Simulation summary

hexagonal LaHg2 (space group P6/mmm, hexagonal); r2SCAN; net magnetic moment 0.23 μB/formula unit
Gd5Si3 (space group P63/mcm); HSE06+D3; net magnetic moment 38.0 μB/formula unit
NiAs-type CrSb (space group P63/mmc); PBEsol (remark: other calculations of this phase find no net moment); net magnetic moment 2.67 μB/formula unit
orthorhombic WV3O8 (space group Cmmm, orthorhombic); PBE (remark: other calculations of this phase find no net moment); net magnetic moment 4.96 μB/formula unit
L21 Ni2MnAl; r2SCAN; net magnetic moment 4.79 μB/formula unit
orthorhombic MnRhCu6 (space group Fmmm, orthorhombic); PBEsol (remark: another spin order may be lower); net magnetic moment 4.27 μB/formula unit
orthorhombic La2Rh3Bi2 (space group Pmmn, orthorhombic); r2SCAN+rVV10; net magnetic moment 0.00 μB/formula unit
monoclinic NdH2O2Cl (space group P21/m, monoclinic); TASK (remark: other calculations of this phase find no net moment); net magnetic moment 3.0 μB/formula unit